Computed values

[r2SCAN+U and HSE06] O4 Ti1 V1 (space group Pmn21): largest thickness-shear coupling k² = 4.9 %, largest effective e31 of a substrate-clamped film = 0.88 C m⁻², maximum piezoelectric energy-harvesting figure of merit (FOM) = 3.3 GPa
[r²SCAN] Ge1 H1 Pt2 Pu1 (space group Cmcm): electric field gradient (EFG) Vzz at germanium nuclei = -1.31 ×10²¹ V/m², magnitude of the Ge quadrupole coupling constant = 6.22 MHz, highest Ge NQR frequency = 0.955 MHz, electric field gradient (EFG) Vzz at hydrogen nuclei = 0.97 ×10²¹ V/m², asymmetry parameter η of the H EFG tensor = 0.01
[r²SCAN] Al1 La2 O6 Ru1 (space group R-3): lattice parameter a = 5.554 Å, unit-cell parameter c = 13.12 Å, density ρ = 7.131 g cm⁻³, average distance from each atom to its closest neighbor = 2.018 Å, average bond length from La to its 9 closest atoms = 2.633 Å
[r2SCAN+rVV10] MnPo (space group F-43m): density ρ = 6.46 g cm⁻³, E_compound − E_competing phases = 44 meV/atom, cohesive energy = 3.19 eV atom⁻¹
[r²SCAN] Al1 Hf1 N1 Ti2 (space group P4/mmm): Hf 5d contribution to N(EF) in states per eV per Hf atom = 0.47, Ti 3d contribution to N(EF) in states per eV per Ti atom = 0.92, Al 3p contribution to N(EF) in states per eV per Al atom = 0.11, N 2p contribution to N(EF) in states per eV per N atom = 0.051
[r2SCAN + spin-orbit coupling] Cu2 S1 Se3 Sn1 Zn1 (space group Cm) (remark: The undoped crystal's own electrons and holes change the coefficient by 10 μV/K or more up to 10¹⁹ per cm³ at 300 K, up to 10²⁰ at 600 K and up to 10²⁰ at 900 K, and the second set's often at heavier doping and lower temperature too. Those values, of which some even have their sign reversed, hang on the gap, and on giving electrons and holes the same relaxation time. r2SCAN usually makes a gap too narrow. HSE06 gives these bands a gap of 0.68 eV): Seebeck coefficient S of the undoped material at 300 K along the principal axis of lowest conductivity = -88 uV/K, Seebeck coefficient S of the undoped material at 600 K along the principal axis of lowest conductivity = -65 uV/K, Seebeck coefficient S of the undoped material at 900 K along the principal axis of lowest conductivity = -47 uV/K
[GGA-PBEsol] Ba2Cu2HfSeS4 (space group C2/m): speed of sound (shear waves, polycrystal) = 2.261 km s⁻¹, θD from elastic constants = 267.5 K
[HSE] F5 Mg1 Ni1 (space group C2/c): calculated minimum direct energy gap = 3.55 eV
[DFT-LDA] Sr3Hg2P4 (space group C2/m) (remark: doubtful: it includes the strain energy of another functional's geometry): ΔHf = -0.92 eV atom⁻¹
[HSE] Au1 La1 O2 (space group R-3m), on the lattice of AgLaO2: lowest ω_opt(Γ) (< 0 if imaginary) = 85.02 cm-1
[GGA-PBEsol] MgZnGeSe4 (space group I-4): mean high-frequency relative permittivity = 7.587, long-wavelength refractive index n∞ averaged over polarisation directions = 2.755
[rev-vdW-DF2] Se6 Sn1 Ti2 (space group P-31m) (remark: without LO-TO splitting): highest phonon wavenumber at q = 0 (without LO–TO splitting) = 273 cm-1
[r²SCAN] Ir1 K2 Nd2 O7 (space group R-3c): vibrational Helmholtz energy A_vib at 50 K = 54 meV/atom, vibrational Helmholtz energy A_vib at 100 K = 52 meV/atom, vibrational Helmholtz energy A_vib at 200 K = 39 meV/atom, vibrational Helmholtz energy A_vib at 298 K = 17 meV/atom, vibrational Helmholtz energy A_vib at 600 K = -87 meV/atom, vibrational Helmholtz energy A_vib at 1000 K = -282 meV/atom
[r2SCAN + spin-orbit coupling] As2 K2 Pt1 (space group Cmcm), p-type carriers (remark: The undoped crystal's own electrons and holes change the coefficient by 10 μV/K or more up to 10¹⁸ per cm³ at 300 K, up to 10²⁰ at 600 K and up to 10²⁰ at 900 K, and the second set's often at heavier doping and lower temperature too. Those values hang on the gap, and on giving electrons and holes the same relaxation time. r2SCAN usually makes a gap too narrow. HSE06 gives these bands a gap of 0.86 eV): maximum power factor divided by relaxation time at 300 K = 31 ×10¹⁰ W/(m K² s), maximum power factor divided by relaxation time at 600 K = 45 ×10¹⁰ W/(m K² s), maximum power factor divided by relaxation time at 900 K = 45 ×10¹⁰ W/(m K² s)
[r²SCAN] Ag1 La1 Mg4 (space group Pmma): shortest Mg–Ag bond length = 2.68 Å, shortest La–Ag bond length = 3.17 Å
[r2SCAN+rVV10] Ag2 Ge1 Se4 Si1 (space group Pmn21): electron m* (∥ c) = 0.34 m₀, effective electron mass in the a direction = 0.51 m₀, electron effective mass me* along the b direction = 1.7 m₀
[r2SCAN0] Nb2 O10 P1 Ta1 (space group Cm), at 8 GPa: calculated band gap Eg = 4.85 eV
[r²SCAN] Sc3PdCu2Al3 (space group P-62m): number of electrons in occupied 3p states per Al atom = 2.5, Al 3p-band center vs. EF (occupied states) = -2.63 eV
[r²SCAN] Ca3 Pd8 Sb1 (space group R3m): density of states at the Fermi level with spin-orbit coupling = 0.61 per eV per atom
[r²SCAN] Ti2NiPtAl2 (space group P-6m2): density of states at the Fermi level with spin-orbit coupling = 0.54 per eV per atom, cohesive energy with SOC = 5.10 eV atom⁻¹
[r2SCAN on a learned potential's paths] rutile germanium dioxide (space group P42/mnm), oxygen interstitial migration, path: the easiest: E_mig = 0.32 eV
[r²SCAN] Co1 Mg4 Y1 (space group Pmma): total magnetic moment per atom = 0.15 μB/atom
[r2SCAN+D3(BJ)-ATM] O8 Sb1 V2 Y1 (space group I-4m2): ΔHf = -2.65 eV atom⁻¹
[r2SCAN + spin-orbit coupling] NbOBr3 (niobium oxytribromide) (space group P-421m): energy separation of the spin-split valence bands = 4 meV, conduction-band spin splitting = 8 meV, conduction-band spin-splitting constant α = 0.10 eV Å